DFT (r2SCAN) gives tetragonal Pt2NdGe2 (I4/mmm, tetragonal) (remark: 4f levels left out) an energy above the convex hull of 101 meV atom⁻¹, a density of states at the Fermi energy of 0.50 per eV per atom, a bare Sommerfeld coefficient of 5.90 mJ/(mol K²), a crystallographic density Dx of 11.82 g/cm^3 and a formation energy per atom including spin-orbit coupling of -0.881 eV per atom.
DFT (r2SCAN) predicts that tetragonal Pt3PdBa2Sb4 (P-4m2, tetragonal) has an energy above the convex hull of 0.0 meV atom⁻¹, a cohesive energy of the solid of 4.44 eV per atom, a density of states at the Fermi energy of 0.51 per eV per atom, a bare Sommerfeld coefficient of 12.0 mJ/(mol K²), a crystallographic density Dx of 9.91 g/cm^3 and a formation energy per atom including spin-orbit coupling of -0.880 eV per atom.
DFT (r2SCAN) gives orthorhombic IrCo6Fe5 (Cmmm, orthorhombic) an energy above the convex hull of 18 meV atom⁻¹, a cohesive energy of the solid of 5.07 eV per atom, a density of states at the Fermi energy of 0.54 per eV per atom, a bare Sommerfeld coefficient of 15.2 mJ/(mol K²), a crystallographic density Dx of 9.74 g/cm^3 and a formation energy per atom including spin-orbit coupling of -0.168 eV per atom.
DFT (r2SCAN) predicts that orthorhombic Cu4MnHoP3 (Pnma, orthorhombic) has an energy above the convex hull of 0.0 meV atom⁻¹, a density of states at the Fermi energy of 0.05 per eV per atom, a bare Sommerfeld coefficient of 0.99 mJ/(mol K²), a crystallographic density Dx of 7.38 g/cm^3 and a total magnetic moment without the 4f contribution of 0.00 μB per formula unit.
DFT (r2SCAN) gives hexagonal InScCa (P63/mmc, hexagonal) an energy above the convex hull of 55 meV atom⁻¹, a cohesive energy of the solid of 3.25 eV per atom, a density of states at the Fermi energy of 0.16 per eV per atom, a bare Sommerfeld coefficient of 1.11 mJ/(mol K²) and a crystallographic density Dx of 4.16 g/cm^3.
DFT (r2SCAN) gives LiYbCu2P2 (P-3m1) an energy above the convex hull of 0.0 meV atom⁻¹, a cohesive energy of the solid of 3.85 eV per atom, a density of states at the Fermi energy of 0.69 per eV per atom, a bare Sommerfeld coefficient of 9.66 mJ/(mol K²), a crystallographic density Dx of 6.92 g/cm^3 and a formation energy per atom including spin-orbit coupling of -0.840 eV per atom.
DFT (r2SCAN) predicts that tetragonal PtPd9Nb2 (P4/mmm, tetragonal) has an energy above the convex hull of 63 meV atom⁻¹, a cohesive energy of the solid of 4.95 eV per atom, a density of states at the Fermi energy of 0.34 per eV per atom, a bare Sommerfeld coefficient of 9.5 mJ/(mol K²), a crystallographic density Dx of 12.18 g/cm^3 and a formation energy per atom including spin-orbit coupling of -0.329 eV per atom.
DFT (r2SCAN) gives RuIrGaAl (F-43m) an energy above the convex hull of 9 meV atom⁻¹, a cohesive energy of the solid of 5.67 eV per atom, a density of states at the Fermi energy of 0.25 per eV per atom, a bare Sommerfeld coefficient of 2.36 mJ/(mol K²), a crystallographic density Dx of 12.06 g/cm^3 and a formation energy per atom including spin-orbit coupling of -0.695 eV per atom.
DFT (r2SCAN) gives orthorhombic PtCuO2 (Pmmm, orthorhombic) an energy above the convex hull of 62 meV atom⁻¹, a cohesive energy of the solid of 4.42 eV per atom, a density of states at the Fermi energy of 0.34 per eV per atom, a bare Sommerfeld coefficient of 3.24 mJ/(mol K²), a crystallographic density Dx of 10.15 g/cm^3 and a formation energy per atom including spin-orbit coupling of -0.611 eV per atom.
DFT (r2SCAN) gives LaCu3 (Pmmn) an energy above the convex hull of 42 meV atom⁻¹, a cohesive energy of the solid of 4.03 eV per atom, a density of states at the Fermi energy of 0.60 per eV per atom, a bare Sommerfeld coefficient of 5.64 mJ/(mol K²) and a crystallographic density Dx of 7.43 g/cm^3.
DFT (r2SCAN) predicts that monoclinic CuNiCa (Cm, monoclinic) has an energy above the convex hull of 38 meV atom⁻¹, a cohesive energy of the solid of 3.62 eV per atom, a density of states at the Fermi energy of 0.49 per eV per atom, a bare Sommerfeld coefficient of 3.45 mJ/(mol K²) and a crystallographic density Dx of 5.29 g/cm^3.
DFT (r2SCAN) predicts that Rh4In3Ga (P4/mmm) has an energy above the convex hull of 6 meV atom⁻¹, a cohesive energy of the solid of 4.54 eV per atom, a density of states at the Fermi energy of 0.29 per eV per atom, a bare Sommerfeld coefficient of 5.44 mJ/(mol K²) and a crystallographic density Dx of 10.9 g/cm^3.